[r²SCAN+rVV10] ThHf8Se18 in R-3m, rhombohedral: total spin moment per formula unit = 0.00 μB
[r²SCAN] BiGaSn2O8 in Immm: total spin moment per formula unit = 0.00 μB
[r²SCAN] Ti3NbC3H in R3m, rhombohedral: total spin moment per formula unit = 0.00 μB
[r²SCAN] ZnNi2V2O8 in Cmce, orthorhombic (remark: another spin order may be lower): total spin moment per formula unit = 4.00 μB
[r²SCAN] Hf7Ti2Bi6 in P-3c1, trigonal: total spin moment per formula unit = 0.00 μB
[r²SCAN] Fe3O4(OH) in Cm, monoclinic: total spin moment per formula unit = 0.00 μB
[r²SCAN] Ti4Si in Pbcm, orthorhombic (remark: the magnetic order is undecided): total spin moment per formula unit = 0.00 μB
[r²SCAN] CaMnO3 in Pm-3m, cubic: total spin moment per formula unit = 0.00 μB
[r²SCAN] CsLuO2 in C2/c, monoclinic: total spin moment per formula unit = 0.00 μB
[r²SCANh] Cs4Pb3Sn in P-43n, cubic: total spin moment per formula unit = 0.00 μB
[r²SCAN] LiSrBi in Pnma, orthorhombic: total spin moment per formula unit = 0.00 μB
[r²SCAN+rVV10] K2CuP in Cmcm, orthorhombic: total spin moment per formula unit = 0.00 μB
[GGA-PBE] LiClO4 in F-43m: total spin moment per formula unit = 0.00 μB
[r²SCAN] V4WRu5 in P4/mmm, tetragonal: total spin moment per formula unit = 2.35 μB
[WC] CrAlHfN3 in I4mm (remark: another spin order may be lower): total spin moment per formula unit = 2.40 μB
[r²SCAN] MnCoPd2Pt8 in I4mm, tetragonal (remark: doubtful; another spin order may be lower): total spin moment per formula unit = 5.64 μB
[r²SCAN] Ti4PdCd in P4/mmm, tetragonal: total spin moment per formula unit = 0.00 μB
[AM05] Mn3CuC in R-3m (remark: another spin order may be lower): total spin moment per formula unit = 6.43 μB
[r²SCAN] Fe2RhPt in Pmmm: total spin moment per formula unit = 0.00 μB
[r²SCAN] PbBe15O16 in P3, trigonal: total spin moment per formula unit = 0.00 μB
[r²SCAN] La3SmNi4 in P3m1, trigonal (remark: 4f moments left out): total spin moment per formula unit = 0.09 μB
[r²SCAN] cubic CoZrF6 in Fm-3m, cubic: total spin moment per formula unit = 0.00 μB
[r²SCAN] Ba8Sb4H2O in I4/mmm, tetragonal: total spin moment per formula unit = 0.00 μB
[r²SCAN] RuIr3O8 in Immm, orthorhombic: total spin moment per formula unit = 0.52 μB